- AlZnPt₂Ca₂ [Ibam]: DFT-r2SCAN electrons per atom (filled shells, Pt 5d) 9.4, band centre from the Fermi level (filled shells, Pt 5d) -3.46 eV, electrons per atom (filled shells, Zn 3d) 10, band centre from the Fermi level (filled shells, Zn 3d) -7.43 eV, electrons per atom (filled shells, Al 3p) 2.4, band centre from the Fermi level (filled shells, Al 3p) -3.91 eV
- Ti₂MnO₄ [I4₁/a]: r²SCAN+U electrons per atom (filled shells, Mn 3d) 5.2, band centre from the valence band top (filled shells, Mn 3d) -3.95 eV, electrons per atom (filled shells, Ti 3d) 2.1, band centre from the valence band top (filled shells, Ti 3d) -3.47 eV, electrons per atom (filled shells, O 2p) 5.1, band centre from the valence band top (filled shells, O 2p) -5.27 eV
- MgKRbH₄ [Cmcm]: DFT-r2SCAN electrons per atom (filled shells, Rb 4p) 6.0, band centre from the valence band top (filled shells, Rb 4p) -10.07 eV, electrons per atom (filled shells, K 3p) 6.0, band centre from the valence band top (filled shells, K 3p) -12.98 eV, electrons per atom (filled shells, H 1s) 1.6, band centre from the valence band top (filled shells, H 1s) -1.20 eV
- CuC₅NH₅Cl₃ [P1̄]: r²SCAN+rVV10 electrons per atom (filled shells, N 2p) 3.2, band centre from the valence band top (filled shells, N 2p) -7.28 eV, electrons per atom (filled shells, H 1s) 0.6, band centre from the valence band top (filled shells, H 1s) -6.86 eV, electrons per atom (filled shells, Cu 3d) 9.4, band centre from the valence band top (filled shells, Cu 3d) -1.95 eV
- Ta6NbW5 [Immm]: DFT-r2SCAN electrons per atom (filled shells, Ta 5d) 4.0, band centre from the Fermi level (filled shells, Ta 5d) -2.05 eV, electrons per atom (filled shells, Nb 4d) 4.3, band centre from the Fermi level (filled shells, Nb 4d) -1.82 eV, electrons per atom (filled shells, W 5d) 5.0, band centre from the Fermi level (filled shells, W 5d) -2.01 eV
- RhCaSi [P2₁/c]: DFT-r2SCAN electrons per atom (filled shells, Rh 4d) 8.6, band centre from the Fermi level (filled shells, Rh 4d) -2.61 eV, electrons per atom (filled shells, Si 3p) 3.1, band centre from the Fermi level (filled shells, Si 3p) -3.00 eV
- Ag₉Mg₃La₂ [C222]: DFT-r2SCAN electrons per atom (filled shells, La 5d) 2.5, band centre from the Fermi level (filled shells, La 5d) -2.26 eV, electrons per atom (filled shells, La 4f) 0.2, band centre from the Fermi level (filled shells, La 4f) -2.13 eV, electrons per atom (filled shells, Ag 4d) 9.8, band centre from the Fermi level (filled shells, Ag 4d) -5.09 eV
- ZnAg₁₄Cu [Amm2]: DFT-r2SCAN electrons per atom (filled shells, Cu 3d) 9.8, band centre from the Fermi level (filled shells, Cu 3d) -2.45 eV, electrons per atom (filled shells, Ag 4d) 9.9, band centre from the Fermi level (filled shells, Ag 4d) -4.85 eV, electrons per atom (filled shells, Zn 3d) 10, band centre from the Fermi level (filled shells, Zn 3d) -7.63 eV
- AlFe₅Hf₄ [P4/mmm]: DFT-r2SCAN electrons per atom (filled shells, Hf 5d) 3.1, band centre from the Fermi level (filled shells, Hf 5d) -2.35 eV, electrons per atom (filled shells, Fe 3d) 6.9, band centre from the Fermi level (filled shells, Fe 3d) -1.85 eV, electrons per atom (filled shells, Al 3p) 2.4, band centre from the Fermi level (filled shells, Al 3p) -3.75 eV
- AlNi₄La₂Si₃ [P4̄m2]: DFT-r2SCAN electrons per atom (filled shells, La 5d) 2.4, band centre from the Fermi level (filled shells, La 5d) -2.76 eV, electrons per atom (filled shells, La 4f) 0.2, band centre from the Fermi level (filled shells, La 4f) -1.91 eV, electrons per atom (filled shells, Ni 3d) 8.9, band centre from the Fermi level (filled shells, Ni 3d) -2.11 eV
- C₁₂H₁₄CaN₄O₈ [C2/c]: r²SCAN+rVV10 electrons per atom (filled shells, H 1s) 0.6, band centre from the valence band top (filled shells, H 1s) -5.37 eV
- NiErSi₂ [Cmcm]: DFT-r2SCAN electrons per atom (filled shells, Er 5d) 2.3, band centre from the Fermi level (filled shells, Er 5d) -3.12 eV, electrons per atom (filled shells, Ni 3d) 8.9, band centre from the Fermi level (filled shells, Ni 3d) -2.75 eV, electrons per atom (filled shells, Si 3p) 2.9, band centre from the Fermi level (filled shells, Si 3p) -3.96 eV